First-principles data

When V₅W₁₁ [P4/mmm] is calculated with r2SCAN+SOC, the density of states N(E) averaged over approximately E_F ± 0.4 eV is 0.496 states/eV per atom. When the 237Np Mössbauer spectrum of Na₃CeNp₂N₆ [C2/m] is calculated with r2SCAN meta-GGA, the Np IS vs. NpAl₂ is -36 mm/s. We ran r2SCAN+rVV10 on C7H6BrCl [Pna21] and found that its energy above hull (E_hull) is 147 meV/atom, its cohesive energy per atom is 4.78 eV atom⁻¹ and its calculated density is 1.90 g cm⁻³. We ran r2SCAN meta-GGA on Lu₁₁Y₅O₂₄ [C2] and found that its elastic stiffness C11 is 261 GPa, its elastic stiffness C12 is 119 GPa, its elastic stiffness C13 is 98.7 GPa, its elastic stiffness C22 is 241 GPa, its elastic stiffness C23 is 120 GPa and its elastic stiffness C33 is 262 GPa. When Ta6Pt7 [R-3m] is calculated with optB86b-vdW+SOC, the density of states N(E) averaged over approximately E_F ± 0.4 eV is 0.780 states/eV per atom. We ran r2SCAN meta-GGA on SrSc2In2 [P4/mbm] and found that its paramagnetic Curie–Weiss temperature is 194 K. When the point defect N_O in In₃GaO₆ [R3̄] (18f site at (0.02, 0.2, 0.4)) is calculated with r2SCAN with HSE06 band edges (remark: further charges may be stable), the luminescence band width at 300 K for capture of a hole by the defect with charge -1 is 0.53 eV. We ran r2SCAN meta-GGA on ErAu [Pm-3m] and found that its Fermi-level density of states g(E_F) in the presence of SOC is 0.46 per eV per atom.